{"formula": "magnesium zinc oxide MgZn2O3", "sg": "P3m1", "xc": "PET-MAD-S 1.6 (machine-learned potential)", "volume of the conventional unit cell [Å³]": 70.80, "number of formula units Z": 1, "volume per atom [Å³]": 11.80}
{"formula": "europium zinc phosphide Eu2ZnP2", "sg": "Cmc21", "xc": "PBE+U", "volume of the conventional unit cell (Z = 4) [Å³]": 492.4}